PdNi2B (Cmcm), (001) biaxial strain, ε = -1%; r2SCAN meta-GGA; R at 589 nm 63.22 %; RI at 589 nm 2.264; extinction coefficient k at 589 nm 3.737; RI at 193 nm 1.598; extinction coefficient k at 193 nm 1.769
AgInS (Ima2); r2SCAN+D3(BJ); R at 589 nm 40.68 %; RI at 589 nm 3.212; extinction coefficient k at 589 nm 1.980; RI at 193 nm 1.423; extinction coefficient k at 193 nm 1.692
Pb3Cd3S2Te4 (P4mm); DFT (PBEsol); R at 589 nm 57.51 %; RI at 589 nm 4.485; extinction coefficient k at 589 nm 3.484; RI at 193 nm 1.302; extinction coefficient k at 193 nm 1.752
Al4CO4 (Cmc21), under uniaxial strain of +0.5% in the [100] direction; HSE06+BSE; R at 589 nm 9.904 %; RI at 589 nm 1.919; vs expt.: unstrained Al4CO4 (orthorhombic): refractive index 2.01 (at 589 nm, greatest principal value)
VInO3 (P63/mmc), in the VGaO3 lattice; r2SCAN meta-GGA; R at 589 nm 10.98 %; RI at 589 nm 1.984; extinction coefficient k at 589 nm 0.108; RI at 193 nm 2.383; extinction coefficient k at 193 nm 0.966
BaRu2SnO6 (P4/mmm); r2SCAN meta-GGA; R at 589 nm 20.37 %; RI at 589 nm 2.479; extinction coefficient k at 589 nm 0.591; RI at 193 nm 1.862; extinction coefficient k at 193 nm 1.850
Co3AsO8 (R-3m), at 20 GPa; r2SCAN meta-GGA; R at 589 nm 23.79 %; RI at 589 nm 2.896; extinction coefficient k at 589 nm 0.147; RI at 193 nm 1.516; extinction coefficient k at 193 nm 1.930
Mg3SnF2 (Cmcm), external pressure of 1 GPa; DFT (PBEsol); R at 589 nm 60.99 %; RI at 589 nm 3.889; extinction coefficient k at 589 nm 3.997; RI at 193 nm 0.431; extinction coefficient k at 193 nm 1.529
Y3CuO (P4/mbm); DFT (PBEsol); R at 589 nm 48.77 %; RI at 589 nm 2.477; extinction coefficient k at 589 nm 2.692; RI at 193 nm 1.238; extinction coefficient k at 193 nm 1.554; wavenumber of the lowest-lying optical phonon at the Brillouin zone centre (negative if imaginary) 59.36 cm^-1
HgCu2SbSe2S2 (Fmm2), 1:1 superlattice; MN12-L; R at 589 nm 33.60 %; RI at 589 nm 3.165; extinction coefficient k at 589 nm 1.312; RI at 193 nm 1.832; extinction coefficient k at 193 nm 1.780
TiAl2 (Cmmm); DFT-LDA; R at 589 nm 54.30 %; RI at 589 nm 3.098; extinction coefficient k at 589 nm 3.212; RI at 193 nm 1.293; extinction coefficient k at 193 nm 3.115
NiPt3Si8 (Pm-3m), (110) plane strained biaxially by +2.4%, remaining dimensions unchanged; r2SCAN meta-GGA; R at 589 nm 41.75 %; extinction coefficient k at 193 nm 2.114
TaCu3 (Pmmn); r2SCAN meta-GGA; R at 589 nm 54.28 %; RI at 589 nm 3.743; extinction coefficient k at 589 nm 3.201; RI at 193 nm 1.328; extinction coefficient k at 193 nm 2.341
SnPTe3 (P21/m); DFT (PBEsol); R at 589 nm 59.55 %; RI at 589 nm 4.141; extinction coefficient k at 589 nm 3.811; RI at 193 nm 0.876; extinction coefficient k at 193 nm 2.061
Hf3TiP5 (Cm); r2SCAN meta-GGA; R at 589 nm 41.98 %; RI at 589 nm 3.163; extinction coefficient k at 589 nm 2.116; RI at 193 nm 1.833; extinction coefficient k at 193 nm 2.169